Computed values

Formula	Space group	System	Theory	Remark	Result
HfBaN$_{2}$	P4/nmm, #129	point defect $\mathrm{Hf_{Ba}}$	DD-RSH-CAM	further charges may be stable	transition level above valence band (+2/+1) 1.95 eV; transition level below conduction band (+2/+1) 0.66 eV
Cu$_{2}$SiSeTe$_{2}$	Cmc2$_{1}$, #36	-	r²SCAN	-	lattice constant a 12.33 Å; lattice constant b 7.024 Å; lattice constant c 6.693 Å; density 5.609 g/cm³; mean distance to the nearest neighbour 2.431 Å; shortest distance between two atoms 2.376 Å
C$_{28}$H$_{22}$O$_{2}$S$_{4}$	P2$_{1}$/c, #14	under an applied pressure of 0.5 GPa	r²SCAN+D3(BJ)	-	hole mass (harmonic mean over directions) 1.370 m_e
FeCuBr$_{2}$I$_{2}$	P1, #1	point defect $\mathrm{Te_{I}}$ (site 1 of 2), 1 of 8 replaced	r²SCAN+rVV10	-	net spin moment of the cell 1 μB; largest spin moment on one atom 3.737 μB